Simulation summary

When tetragonal SrSnO3 (space group I4/mcm) (at 3 GPa) is calculated with PBEsol (remark: doubtful), the hole effective mass (harmonic mean over directions) is 1.939 m0.

When In₂ZrCl₆ (space group R3̄) is calculated with rev-vdW-DF2, the hole effective mass (harmonic mean over directions) is 0.930 m0.

We ran r2SCAN on LaTeF (space group P-6m2) and found that its hole effective mass (harmonic mean over directions) is 0.413 m0 and its structural energy difference relative to the P63/mmc form is -9.36 meV per atom.

When SnPt₃S₈ (space group C2/m) is calculated with r²SCAN+rVV10 (remark: doubtful), the hole effective mass (harmonic mean over directions) is 1.460 m0.

When Al₄BP₅ (space group I4̄m2) is calculated with PBEsol, the hole effective mass (harmonic mean over directions) is 0.350 m0.

When orthorhombic magnesium silicon nitride (space group Pna2₁) is calculated with PBEsol, the hole effective mass (harmonic mean over directions) is 1.404 m0 and the median energy of optical transitions is 8.736 eV.

We ran r2SCAN on Ti₂Pt₂InSb (space group I4̄2d) (biaxially strained by +2.4% in the (001) plane) and found that its hole effective mass (harmonic mean over directions) is 0.743 m0, its strain-induced change in total energy is 13.71 meV per atom and its half-trace of the in-plane stress tensor (compression negative) is 4.654 GPa.

When rock-salt TlCl (space group Fm-3m) is calculated with PBEsol, the hole effective mass (harmonic mean over directions) is 0.408 m0, the shear modulus (VRH average) is 7.65 GPa, the VRH-averaged elastic modulus E is 20.68 GPa, the c11 is 51.14 GPa and the c12 is 9.43 GPa. Experimentally, TlCl (Pm-3m) has a hole mass of 0.58 m_e (along [100], polaron mass, X point, parallel to 100, cyclotron resonance), a shear modulus of 9.3 GPa and a Young's modulus of 25 GPa.

We ran rev-vdW-DF2 on ordered Sn₀.₂₅Ge₀.₇₅Se₀.₇₅Te₀.₂₅ (space group Pm) (biaxially strained by +2.4% in the (001) plane) and found that its hole effective mass (harmonic mean over directions) is 0.448 m0, its strain-induced change in total energy is 6.084 meV per atom and its half-trace of the in-plane stress tensor (compression negative) is 1.522 GPa.

We ran mTASK on BeZrIrAl (space group F-43m) and found that its hole effective mass (harmonic mean over directions) is 0.450 m0.

When Mg2Hg2Se3S (space group Pm) is calculated with PBEsol (remark: doubtful), the hole effective mass (harmonic mean over directions) is 0.572 m0.

We ran PBEsol on Sc3InY2N6 (space group Pmmm) and found that its hole effective mass (harmonic mean over directions) is 0.414 m0, its shear modulus (VRH average) is 122.6 GPa, its VRH-averaged elastic modulus E is 302.6 GPa, its νH is 0.234 and its longitudinal wave velocity of the polycrystalline aggregate is 7.905 km/s.